{"formula": "orthorhombic HfSnO₄", "sg": "Cmmm, no. 65", "case": "1/1 superlattice", "xc": "DFT-r2SCAN", "volume [A^3/atom]": 12.3}
{"formula": "triclinic YTa₃O₉", "sg": "P1, no. 1", "xc": "DFT-r2SCAN", "shortest Ta–O bond length [Å]": 1.88, "shortest Y–O bond length [Å]": 2.30}
{"formula": "tetragonal BaPd₄SnAs₂", "sg": "P4/mmm, no. 123", "xc": "DFT-r2SCAN", "Sn 5p electron count per atom (filled states)": 2.6, "tin 5p band centre (filled states only, Fermi level at zero) [eV]": -3.66, "As 4s electron count per atom (filled states)": 1.7, "arsenic 4s band centre (filled states only, Fermi level at zero) [eV]": -11.23, "As 4p electron count per atom (filled states)": 3.8, "arsenic 4p band centre (filled states only, Fermi level at zero) [eV]": -3.44}
{"formula": "tetragonal Ag₂GaBO₄", "sg": "I4̄, no. 82", "case": "substitutional N impurity at the O site (N_O)", "xc": "r2SCAN with HSE06 band edges", "number of unpaired electrons in the 0 charge state": 1, "number of unpaired electrons in the -1 charge state": 0.00}
{"formula": "face-centered cubic Al(100)/M'-type GdTaO₄(010) Schottky contact", "xc": "r2SCAN+rVV10 with HSE06 band edges", "remark": "this method failed a lab check: a barrier's change between two metals on one substrate; 4f levels left out", "φBn [eV]": 0.516, "φBp [eV]": 5.09}
{"formula": "TaSbSe4", "sg": "C2/m", "xc": "r2SCAN+rVV10", "spectral reflectance R(λ) at 450 nm [%]": 33, "spectral reflectance R(λ) at 550 nm [%]": 35, "spectral reflectance R(λ) at 633 nm [%]": 42, "spectral reflectance R(λ) at 650 nm [%]": 43}
{"formula": "Tb2MgGa2", "sg": "P4/mbm", "xc": "DFT-r2SCAN", "incompressibility [GPa]": 67}
{"formula": "orthorhombic BaAuGaO₄", "sg": "Pnna, no. 52", "xc": "DFT-r2SCAN", "ρ [g cm⁻³]": 7.45, "cohesion energy [eV atom⁻¹]": 4.53}